First-principles data

hybrid DFT (HSE06) gives Ca2MgAg (Cmmm) a calculated band gap of 0.0 eV.

DFT (r2SCAN) gives the random-alloy phase of Zr0.733Y0.267N (Fm-3m) a mixing energy of 5.7 meV/atom, an interaction parameter of 0.059 eV per shared site, a net spin moment of 0.00 μB/atom, a density of 6.88 g/cm³ and a volume above Vegard's law of -0.7 %.